First-principles data

| formula | space group | case | method | result |
|---|---|---|---|---|
| Ba2Mn2As2O | C2/m | (111) surface, ending in Mn over Ba, from the bulk band edges | r²SCAN | surface ionization energy 3.4 eV |
| Rb2NaLaBr6 | #14 | - | r2SCAN+rVV10 | hole mass (at 4° from [10−1]) 14 m_e; hole mass (at 24° from the normal to the bc plane) 17 m_e; hole mass (along b) 18 m_e |